1. KNaTe in P-62m: r2SCAN+D4 formation energy from the elements -1.17 eV per atom
2. Ag3Au7Zn2 in P2/m: DFT-r2SCAN density of states at the Fermi energy 0.27 per eV per atom
3. SrY2Se4 in Cmcm, evaluated at temperature T = 600 K: r2SCAN+rVV10 a-axis lattice thermal conductivity of a single 100 nm grain 1.2 W/(m K), b-axis lattice thermal conductivity of a single 100 nm grain 0.87 W/(m K), κL along c in a single 100 nm grain 0.80 W/(m K)
4. CaRuO4 in P-1, evaluated at temperature T = 300 K: DFT-r2SCAN third- to second-order force ratio F3/F2 in percent at classical thermal displacements 16, percent of heat-carrying phonon scattering due to four-phonon processes 6, wave-like tunneling share of κL in percent 13
5. Sc2Cu in Pnma: DFT-r2SCAN second-order elastic constant C44 49.7 GPa, second-order elastic constant C55 14.4 GPa, second-order elastic constant C66 50.9 GPa
6. NaCa2BiCl8 in P2/m: r2SCAN+rVV10 valence-band separation Ev1 − Ev2 0.17 eV
7. CaRh6Zn5 in Immm: DFT-r2SCAN lightness in the CIE L*a*b* color space 76, a* value 0.00, colour coordinate b* 1, CIELAB chroma 1
8. CuHg2InS4 in Pmn21, point defect Cu(In), Δμ at the growth limit of lowest defect ΔHf: r2SCAN with HSE06 band edges (remark: further charges may be stable) ΔHf (EF = E_VBM + Eg/2) 0.73 eV